Computed values

TaCd8Zn7Si16P32 [No. 82] by r2SCAN meta-GGA → cell volume V 2580 Å³, number of atoms in the cell 128, volume per atom 20.16 Å³
PtTa2S2Se4 [No. 12] by r2SCAN+D3(BJ) → conventional cell volume 379.8 Å³, number of atoms in the cell 18
In2GaAlSb3As [No. 1] by r2SCAN meta-GGA → unit cell volume (8 atoms) 242.0 Å³
PbGdAgSe3 [P21/m] by r2SCAN+rVV10 → volume of the unit cell 309.8 Å³, number of formula units Z 2, volume per atom 25.82 Å³